First-principles data

Pd2Pt8Ga (space group C2/m, #12) was studied in r²SCAN, where its mean interband ε2 from 800 to 2500 nm equals 83.